Task: estimate the DFT-r2SCAN result for tetragonal Pb4SnS4Te (space group #107) (uniaxially strained by +1% along [100]).
Answer: hole mass (harmonic mean over directions) 0.329 m_e, energy relative to the unstrained cell 0.475 meV/atom and uniaxial stress, positive in tension 0.530 GPa

Task: estimate the DFT-r2SCAN result for tetragonal YScN2 (space group #123) (1/1 superlattice).
Answer: hole mass (harmonic mean over directions) 0.364 m_e, shear modulus (Hill average) 142.6 GPa, Young's modulus (Hill average) 340.9 GPa, Poisson's ratio (Hill average) 0.195, longitudinal speed of sound in a polycrystal 8.589 km/s and transverse speed of sound in a polycrystal 5.287 km/s

Q: What does DFT-r2SCAN give for K2Ba2GaBO6 (space group Cm) (remark: doubtful)?
A: The hole mass (harmonic mean over directions) is 5.129 m_e.

Experiment gives unstrained ZnS (phase not stated) a hole mass of 0.58 m_e (300 K, zincblende and wurtzite not distinguished).
Q: What does DFT-PBEsol give for 10H-zinc sulphide (space group #186) (sheared by +2.25% between the [11-20] and [1-100] axes)?
A: The hole mass (harmonic mean over directions) is 0.421 m_e, the energy relative to the unstrained cell is 1.030 meV/atom and the shear stress is 0.751 GPa.

Task: estimate the DFT-r2SCAN result for orthorhombic BeZnSnGeP4 (space group #40) (remark: doubtful: the gap is so narrow that the bands may be inverted).
Answer: hole mass (harmonic mean over directions) 0.203 m_e

Q: What does MVS give for KInS (space group Cmcm)?
A: The hole mass (harmonic mean over directions) is 0.211 m_e.

Task: estimate the DFT-PBEsol result for monoclinic Cs3K3H4F2 (space group #5) (remark: doubtful).
Answer: hole mass (harmonic mean over directions) 1.262 m_e

Q: What does DFT-r2SCAN give for FrRb2VTe4 (space group I-42m) (on the lattice of FrRb2TaTe4)?
A: The hole mass (harmonic mean over directions) is 0.907 m_e.

Q: What does DFT-r2SCAN give for hexagonal Ba7SrO8 (space group #187)?
A: The hole mass (harmonic mean over directions) is 0.955 m_e, the highest zone-centre vibration of the computed cell is 441.0 cm⁻¹ and the energy of mixing from BaO and SrO in the P63/mmc structure is 11.24 meV/atom.

Task: estimate the DFT-PBEsol result for hexagonal RbScTe2 (space group #194).
Answer: hole mass (harmonic mean over directions) 0.314 m_e, shear modulus (Hill average) 18.95 GPa, Young's modulus (Hill average) 47.57 GPa, elastic constant C11 55.11 GPa and elastic constant C12 20.84 GPa

Q: What does DFT-r2SCAN give for hexagonal InGaO3 (space group #169) (uniaxially strained by -2% along [0001]) (remark: doubtful)?
A: The hole mass (harmonic mean over directions) is 5.231 m_e.

Q: What does TASK give for SrCa2P2 (space group P-3m1)?
A: The hole mass (harmonic mean over directions) is 1.035 m_e.

Task: estimate the r2SCAN+rVV10 result for Sn6SiS2O6 (space group R3m).
Answer: hole mass (harmonic mean over directions) 1.224 m_e and highest zone-centre vibration of the computed cell 873.8 cm⁻¹

Q: What does DFT (LDA) give for monoclinic CaMgK2I6 (space group #6)?
A: The hole mass (harmonic mean over directions) is 1.110 m_e.

Q: What does DFT-PBEsol give for trigonal PbMnCdF6 (space group #149) (at the lattice parameters of PbMnZnF6)?
A: The hole mass (harmonic mean over directions) is 2.838 m_e, the largest spin moment on one atom is 4.508 μB, the magnetocrystalline anisotropy (positive for an easy axis) is -0.019 meV/atom, the magnetocrystalline anisotropy per volume (positive for an easy axis) is -0.207 MJ/m³ and the orbital moment of the most magnetic element is 0.001 μB.

Task: estimate the MS0 result for rhombohedral In2GaB2N5 (space group #160).
Answer: hole mass (harmonic mean over directions) 0.407 m_e

Q: What does DFT-r2SCAN give for monoclinic sodium metaborate (NaBO2) (space group #9) (remark: doubtful)?
A: The hole mass (harmonic mean over directions) is 2.745 m_e.

Task: estimate the DFT-r2SCAN result for monoclinic K3AgAu2Cl6 (space group #12) (remark: doubtful).
Answer: hole mass (harmonic mean over directions) 2.839 m_e

Task: estimate the mBEEF result for half-Heusler HfRhAs.
Answer: hole mass (harmonic mean over directions) 0.247 m_e

Task: estimate the OFR2 result for orthorhombic Zn2Cd2SSe2Te (space group #38).
Answer: hole mass (harmonic mean over directions) 0.208 m_e

Task: estimate the r2SCAN+D4 result for C4H8N2O2Te (space group P-1).
Answer: hole mass (harmonic mean over directions) 2.342 m_e

Q: What does DFT-r2SCAN give for rhombohedral Al4B3P3As4 (space group #160) (uniaxially strained by +1.5% along [0001])?
A: The hole mass (harmonic mean over directions) is 0.297 m_e, the energy relative to the unstrained cell is 2.786 meV/atom and the uniaxial stress, positive in tension is 3.314 GPa.

Q: What does rVV10 give for rhombohedral ThOHI (space group #166)?
A: The hole mass (harmonic mean over directions) is 1.136 m_e, the shear modulus (Hill average) is 27.24 GPa, the Young's modulus (Hill average) is 68.48 GPa, the elastic constant C11 is 148.7 GPa and the elastic constant C12 is 35.75 GPa.

Task: estimate the r2SCAN+rVV10 result for tetragonal stannous oxide (SnO) (space group #87) (-1.2% (100) biaxial strain).
Answer: hole mass (harmonic mean over directions) 0.841 m_e, energy relative to the unstrained cell 1.202 meV/atom and mean in-plane stress, positive in tension -0.622 GPa